Lu2Mn3NiSi4 (space group C222); GGA-PBEsol; volumetric mass density: 7.874 g/cm^3; mean nearest-neighbour (NN) spacing: 2.424 angstrom; cell length a: 5.398 angstrom; length of lattice vector b: 9.925 angstrom; length of lattice vector c: 5.399 angstrom; mean bond length between the Si site and its 5 nearest neighbours: 2.319 angstrom